Simulation summary

When SrSn2As2 in R-3m is calculated with HSE06 with spin-orbit coupling, the E_inv (HSE06, negative for inverted bands) is -0.03 eV. We ran HSE06 with spin-orbit coupling on PtIr2(NH3)10Cl10 in C2/m and found that its E_inv (HSE06, negative for inverted bands) is 1.73 eV, its bandgap calculated using HSE06 with SOC is 1.73 eV and its HSE06 topological band gap is 0.00 eV.